Computed values

Calculations on C₁₄H₁₈N₂O₃S (P-1) with r2SCAN+rVV10 yield an average QTAIM charge of C of 0.33 e, an average QTAIM charge of H of 0.09 e, an average QTAIM charge of O of -1.21 e, an average QTAIM charge of N of -1.32 e and an average QTAIM charge of S of 0.06 e.
Calculations on alpha-Ti (P63/mmc) with DFT-LDA yield a DOS within ~0.4 eV of E_F of 1.367 states/eV per atom.
With r2SCAN meta-GGA, we obtain for ordered Mg₀.₂Hg₀.₄Zn₀.₄Se (Imm2) (remark: without LO-TO splitting) a highest phonon wavenumber at q = 0 (without LO–TO splitting) of 315 cm^-1.
With r2SCAN meta-GGA, we obtain for CuNi₇Rh₂ (P-1) an average QTAIM charge of Ni of 0.07 e, an average QTAIM charge of Rh of -0.30 e and an average QTAIM charge of Cu of 0.09 e.
With r2SCAN meta-GGA, we obtain for Ac₃AgHg₂ (Cmmm) a ħω_p (intraband, unscreened) of 4.06 eV, a minimum unscreened plasma energy over polarizations of 3.60 eV, an energy of the lowest plasmon mode of 10.99 eV, a −ε_1/ε_2 at 633 nm of 0.35, an absorptance averaged over the solar spectrum in the opaque limit of 35 % and a visible light transmission (VLT) through a 10 nm film of 21 %.
With r2SCAN+U+rVV10, we obtain for CrI3 (C2/m) (at 600 K) a median phonon group velocity (heat-carrying modes, minimum-κ direction) of 1.0 km s⁻¹ and a median lifetime of heat-carrying phonons along the direction of lowest thermal conductivity of 14 ps.
With HSE06 hybrid DFT, we obtain for CuLaPb (P6₃/mmc) a bandgap calculated with spin–orbit coupling (SOC) of 0.00 eV.
Calculations on BaGe₂P₂ (P4₂mc) with r2SCAN meta-GGA yield a strongest infrared line wavenumber of 339 cm^-1, a highest infrared intensity among the vibrational modes of 329 km/mol, a summed IR intensity ΣI_IR of 1758 km/mol and a largest ω_LO among the polar modes of 369 cm^-1.
With PET-OMAD-S (machine-learned potential), we obtain for SrScSb (P4/nmm) an isotropic shear modulus μ (Hill approximation) of 28.93 GPa, a Hill-averaged Young's modulus of 70.82 GPa, a C11 of 79.90 GPa, a C12 of 19.81 GPa, a C13 of 27.28 GPa and a C33 of 76.57 GPa.
With r2SCAN meta-GGA, we obtain for Au₅Fe (C2/m) a Fe 3d partial density of states at the Fermi level per eV per Fe atom of 0.96 and an Au 5d partial density of states at the Fermi level per eV per Au atom of 0.095.
With r2SCAN meta-GGA, we obtain for PtPd3Ni2Si3 (Amm2) (+1.5% biaxial strain in the (001) plane, other dimensions held) a computed VBM–CBM gap of 0.00 eV.
With r2SCAN meta-GGA, we obtain for Pd₇Te₂Y (I4/mmm) a modulus of rigidity (G) of 28.8 GPa, a modulus of elasticity of 80.2 GPa, a Poisson's ratio of 0.39, a calculated density of 9.61 g/cm^3, a hydrostatic bulk modulus of 122 GPa and a universal anisotropy factor A_U of 1.9.
Calculations on Ca3LaPd4 (P4/mmm) with MACE-MPA-0 (machine-learned potential) yield a cell volume per atom of 22.8 Å^3/atom.
Calculations on the 119Sn Mössbauer spectrum of zinc tin antimonide (P-4m2) with r2SCAN+rVV10 yield an isomer shift (IS) at the Sn site relative to CaSnO₃ or SnO₂ of 1.98 mm/s, a quadrupole splitting (QS) at the Sn site of 0.10 mm/s, a main component V_zz of the EFG tensor at Sn of -1.22 ×10²¹ V/m² and a tin electric field gradient (EFG) asymmetry parameter of 0.00.
With r2SCAN meta-GGA, we obtain for BaMnO₆PbRe (Imm2) a maximum magnetic moment on an individual atom of 3.97 μ_B, a μ_0M of 0.00 T and an E(lowest non-FM order) − E(FM) of -16 meV per magnetic atom.
With r2SCAN+U+rVV10, we obtain for O1-nickel dioxide a percent a-axis strain at 1% volumetric strain of 0.04 and a percent change in lattice parameter c per 1% change in volume of 0.91.
Calculations on sarrabusite (Cl₄CuO₁₂Pb₅Se₄) with r2SCAN meta-GGA yield a magnetic moment per atom of 0.00 μ_B/atom.
Calculations on SrAg2Au3 (P6/mmm) with r2SCAN meta-GGA (remark: metallic, and in good metals electrons carry most of the heat) yield a κ_el at 300 K from the Wiedemann–Franz relation of 49 W/m·K, a Pugh's ratio B/G of 3.17, a longitudinal elastic wave velocity (v_l) of 3.35 km s⁻¹, a transverse elastic wave velocity v_t of 1.58 km s⁻¹, a mean sound speed of 1.78 km s⁻¹, a Debye temperature of 191 K and a κ_L,min of 0.47 W/m·K.
Calculations on Cl₈La₂Pb (C2/m) with r2SCAN+rVV10 yield an effective mass of holes in the b direction of 0.96 mₑ and a m*_h,∥c of 1.2 mₑ.
With r2SCAN+U, we obtain for a neutral v_O center in O₇SrV₃ (Pmmn) (site 2b at 0.25 0.75 0.11, O-rich) a variation of the total magnetic moment of 2 μ_B.
With OFR2, we obtain for CuPd₃ (P4/mmm) a DOS within ~0.4 eV of E_F of 1.362 states/eV per atom.
With HSE06 hybrid DFT, we obtain for a (11-20) film of RbRuF6 (about 8 Å thick) an ionization potential of 10.01 eV.
Calculations on a-(Ta₂O₅)₀.₆₉(La₂O₃)₀.₃₁ with r2SCAN+rVV10 (remark: a learned potential made the glass) yield a mass density (ρ) of 7.369 g/cm^3, a modulus of elasticity of 85.733 GPa, an average cation coordination number of 6.318, a mean bond distance of 2.172 Å and a formation energy E_f of -3.287 eV atom⁻¹.
Calculations on Bi₄CaScY₂ (P2/m) with r2SCAN+rVV10 yield an average QTAIM charge of Ca of 1.37 e, an average QTAIM charge of Y of 1.69 e, an average QTAIM charge of Sc of 1.57 e and an average QTAIM charge of Bi of -1.58 e.
Calculations on mobile holes (h⁺) in Ag₂CdGeS₄ (I-42m) with r2SCAN + SOC (remark: The undoped crystal's own electrons and holes change the coefficient by 10 μV/K or more up to 10¹⁸ per cm³ at 900 K, and the second set's often at heavier doping and lower temperature too. Those values hang on the gap, and on giving electrons and holes the same relaxation time. r2SCAN usually makes a gap too narrow. HSE06 gives these bands a gap of 1.63 eV) yield a maximum power factor per unit relaxation time (PF/τ) at 300 K of 18 ×10¹⁰ W/(m K² s), a maximum power factor per unit relaxation time (PF/τ) at 600 K of 41 ×10¹⁰ W/(m K² s) and a maximum power factor per unit relaxation time (PF/τ) at 900 K of 54 ×10¹⁰ W/(m K² s).
Calculations on GeLa₂Zn₃ (Pmm2) with r2SCAN meta-GGA yield an elastic stiffness constant C44 of 43.2 GPa, an elastic stiffness constant C55 of 34.4 GPa and an elastic stiffness constant C66 of 35.8 GPa.
With r2SCAN meta-GGA, we obtain for VSnSb (Fddd) a main component V_zz of the EFG tensor at V of -2.91 ×10²¹ V/m², a vanadium electric field gradient (EFG) asymmetry parameter of 0.05, a magnitude of e²qQ/h at the V site of 3.66 MHz, a highest NQR transition frequency for V of 0.784 MHz, a main component V_zz of the EFG tensor at Sn of -14.5 ×10²¹ V/m² and a tin electric field gradient (EFG) asymmetry parameter of 0.43.
With r2SCAN meta-GGA, we obtain for La2Pd3Ga2 (Cmcm) a real part of the dielectric constant at a wavelength of 633 nm of -2.1 and an ε_2 at 633 nm of 15.
With rev-vdW-DF2, we obtain for ordered Sr₀.₅Ca₀.₅I₂ (P2/m) (+2% biaxial strain in the (100) plane, other dimensions held) a computed minimum direct energy gap of 3.487 eV.
Calculations on C₃NTi₄ (Pm-3m) with r2SCAN meta-GGA yield a TCR at 300 K of 0.51 % per K, a volume resistivity at 77 K of 0.70 micro-ohm cm, a 300 K resistivity of a 8 nm line along the most conductive of the three axes of 26 micro-ohm cm, a current-weighted electron mean free path at 300 K of 10 nm, a τ_Drude (300 K) of 14 fs and a κ_el at 300 K from the Wiedemann–Franz relation of 48 W/m·K.
With r2SCAN with HSE06 band edges, we obtain for a La_Y center in yttrium thiophosphate (I4₁/acd) (site 8a at 0 0.25 0.38, in the growth that favours it most) a charge-state 0 formation energy (E_F at the VB maximum) of 0.07 eV.
With optB86b-vdW, we obtain for Rb₂S₄ScY (P-3m1) a cell volume per atom of 25.3 Å^3/atom.